Simulation summary

Sr2BiNbO6 in P4/mmm by MACE-MPA-0 (machine-learned potential) -> volume of the unit cell 155.6 Å³, number of atoms in the cell 10
Rb4Au6S5 in P31m by PW91 -> cell volume V 480.1 Å³, number of formula units Z 1
matlockite-type SrFI by r²SCAN -> unit cell volume (Z = 2) 165.7 Å³, volume per atom 27.62 Å³
PbPdF4 in I4/mcm by optB86b-vdW -> volume of the conventional unit cell 379.2 Å³, number of atoms in the cell 24
WS3 in Pm-3m by GFN1-xTB (tight binding) -> cell volume (4 atoms) 101.8 Å³, volume per atom 25.44 Å³
NbIn5Al in Pmm2 by r²SCAN -> cell volume 1813 Å³, number of atoms in the cell 77
Rb2H2P2O6·2H2O in P2_1/c by r²SCAN -> volume of the conventional unit cell (Z = 4) 910.1 Å³
ordered Hg0.25Cd0.75S0.25Te0.75 in R3m by HSE -> unit cell volume (hexagonal axes) 786.1 Å³, number of atoms in the cell 24, volume per atom 32.75 Å³